First-principles data

r²SCAN+rVV10 gives GaNaCl4 [P2_12_12_1] a density of 2.61 g/cm³, an energy above competing phases of -63 meV/atom and a cohesive energy of 3.26 eV/atom.
r²SCAN+rVV10 gives ThFr2I4Br2 [I4/mmm] a density of 5.50 g/cm³ and an energy above competing phases of 4 meV/atom.
DFT (r2SCAN) predicts that Pa4Ge3 [I-43d] has a density of 11.51 g/cm³, a cohesive energy of 5.72 eV/atom and a states at Fermi level of 1.414 per eV per atom.
r²SCAN+rVV10 predicts that Cs3Sb2I9 [P-3m1] has a density of 4.69 g/cm³, an energy above competing phases of -46 meV/atom and a cohesive energy of 2.53 eV/atom.
r²SCAN+rVV10 predicts that B2O3 [C2] has a density of 2.14 g/cm³, an energy above competing phases of 32 meV/atom and a cohesive energy of 6.78 eV/atom. Experimentally, B2O3 (amorphous) has a density of 1.844 g/cm³ (291 to 298 K). Experimentally, B2O3 (phase not stated) has a cohesive energy of 3145.7 kJ/mol (298 K, enthalpy of atomisation at 298.15 K).
r²SCAN+D4 predicts that PtHgO2 [C2/m] has a density of 12.01 g/cm³ and an energy above competing phases of 150 meV/atom.
r²SCAN+D4 predicts that HTeOF5 [P21] has a density of 3.93 g/cm³ and an energy above competing phases of -2 meV/atom.
DFT (r2SCAN) predicts that CsTiTe2 [C2/m] has a density of 5.27 g/cm³, an energy above competing phases of 100 meV/atom, a cohesive energy of 3.49 eV/atom and a states at Fermi level of 0.09 per eV per atom.
r²SCAN+rVV10 predicts that AsTeI [Pc] has a density of 5.47 g/cm³, an energy above competing phases of 37 meV/atom and a cohesive energy of 2.43 eV/atom.
DFT (r2SCAN) predicts that Ca2SrN2 [P-3m1] has a density of 3.52 g/cm³, an energy above competing phases of 37 meV/atom and a cohesive energy of 3.93 eV/atom.
DFT (r2SCAN) gives Fe7Ge [Im-3m] a density of 8.07 g/cm³, an energy above competing phases of 0 meV/atom, a cohesive energy of 4.62 eV/atom and a states at Fermi level of 0.44 per eV per atom.
r²SCAN+rVV10 predicts that NaKTe2 [Pmma] has a density of 4.00 g/cm³, an energy above competing phases of 60 meV/atom and a cohesive energy of 2.66 eV/atom.